Task: estimate the DFT (r2SCAN) result for CaLu₂HfO₆ (P-1, triclinic).
Answer: unit cell volume (20 atoms) 257.4 Å³

Q: What does MACE-MPA-0 (machine-learned potential) give for ilmenite magnesium titanium trioxide?
A: The cell volume (hexagonal axes, Z = 6) is 319.1 Å³.

Task: estimate the SCAN+rVV10 result for Pd₃Cd₂ (I4/mmm, tetragonal).
Answer: cell volume 162.4 Å³ and number of atoms in the cell 10

Task: estimate the DFT (r2SCAN) result for CaCo₄P₃ (P4/mmm, tetragonal).
Answer: conventional cell volume (Z = 1) 102.6 Å³